formula  space group  functional  result
NaLiZnS2  P3m1  r2SCAN shifted to the HSE06 gap  direct absorption edge (α = 1 μm⁻¹) 3.14 eV; theoretical absorption threshold measured from the band-gap energy 0.08 eV; direct absorption edge (α = 10 μm⁻¹) 4.43 eV; α_direct at λ = 589 nm 0.00 per μm; maximum theoretical PV efficiency for a 0.5-micrometer-thick absorber (direct absorption only) 3.0 %
Sr5As2P6  C2/m  r2SCAN+rVV10  electron mass 2° off the [101] direction 0.33 mₑ; electron m* (∥ b) 0.60 mₑ; electron mass 6° off the [10−1] direction 0.85 mₑ
Li8N2Se  I41md  GW (G₀W₀@r2SCAN)  theoretical E_g 3.60 eV
Ba2PuTiO6  Fm-3m, no. 225  HSE06  theoretical direct band gap 3.43 eV